DFT results

According to DFT-r2SCAN, Ba2IrScO6 (Fm-3m, no. 225) has a magnetic moment of 2.0 μB/formula unit.
According to r²SCAN+rVV10, PtSb2S4 (P-3m1, no. 164) has a total spin moment of 0.00 μB per formula unit.
At the DFT-r2SCAN level, rhombohedral GaF3 shows a magnetic moment per formula unit of 0.00 μB.
According to DFT-r2SCAN, Cs3KLi2Ga2F12 (P-4m2, no. 115) has a total magnetic moment of 0.00 μB/formula unit.
At the DFT-r2SCAN level, Sc9Be4Si8Te3 (P-62m, no. 189) shows a M_tot per f.u. of 0.00 μ_B.
According to DFT-HSE06, CsAgH2 (I-42d, no. 122) has a total spin moment per formula unit of 0.00 μB.
At the r²SCAN+rVV10 level, Mg3Cd (Pm-3m, no. 221) shows a net magnetic moment of 0.00 μB/formula unit.
At the DFT-HSE06 level, Na2Ti2Sb2O (I4/mmm, no. 139) shows a magnetic moment per formula unit of 1.95 μB.
According to rSCAN, Co3Al2 (P4/mmm, no. 123) (remark: another spin order may be lower) has a net magnetic moment of 2.50 μB/formula unit.
At the DFT-r2SCAN level, LuThAsS (R3m, no. 160) shows a total spin moment of 0.00 μB per formula unit.
According to DFT (LDA), Mn2IrRh2PtAl2 (I-4) (remark: another spin order may be lower) has a total magnetic moment per formula unit of 8.81 μB.
At the DFT-PBEsol level, corundum V2O3 (remark: other calculations of this phase find no net moment) shows a total spin moment per formula unit of 2.18 μB.
According to DFT-r2SCAN, Th3ScAl8 (P6/mmm, no. 191) has a total magnetic moment of 0.00 μB per formula unit.
At the DFT-PBE level, Heusler YAu2In (Fm-3m, no. 225) shows a magnetic moment of 0.00 μB per formula unit.
At the BLYP level, Mn3ZnC (Pm-3m, no. 221) shows a total magnetic moment of 7.09 μB/formula unit.
According to r²SCAN+rVV10, AgGaTeS (Cc, no. 9) has a total spin moment of 0.00 μB per formula unit.
At the r²SCAN+rVV10 level, Cs2BaNp2S7 (I4/mmm, no. 139) shows a magnetic moment of 0.00 μB per formula unit.
At the PBE+U level, Na3V2SbO6 (C2/m, no. 12) shows a net magnetic moment of 0.00 μB/formula unit.
According to DFT-r2SCAN, LaAlSiH (P3m1) has a total spin moment of 0.00 μB/formula unit.
At the DFT-r2SCAN level, HfNbC2 (P4/mmm, no. 123) shows a total spin moment per formula unit of 0.00 μB.
According to r²SCAN+rVV10, rock-salt NaBr (Fm-3m) has a total magnetic moment per formula unit of 0.00 μB.
At the r²SCAN+rVV10 level, Mo7Tc2Pb (Cmcm, no. 63) shows a magnetic moment of 0.00 μB/formula unit.
At the DFT-PBE level, TbNiSi2 (Cmcm, no. 63) (remark: 4f moments left out) shows a magnetic moment per formula unit of 0.00 μB.
At the r²SCAN+rVV10 level, TlSrI3 (R-3) shows a net moment per formula unit of 0.00 μB.